We ran r²SCAN+rVV10 on BaPdSe3Th (Cmcm) and found that its average volume per atom is 26.6 A^3/atom.
We ran r²SCAN on BBa2GePd6 (R-3m) and found that its average volume per atom is 19.4 A^3/atom.